Within SevenNet-0 (machine-learned potential), tetragonal Co₂PdSi₂ [P4/mbm, No. 127] is found to have a volume per atom of 11.9 A^3/atom.
Within DFT (r2SCAN), Pt5Al [C2/m] is found to have a volume-specific absorption cross-section σ_abs/V of a small sphere in H₂O (400–700 nm) of 15 μm²/μm³ and a volume-specific absorption cross-section σ_abs/V of a small sphere in H₂O (700–1350 nm) of 3.2 μm²/μm³.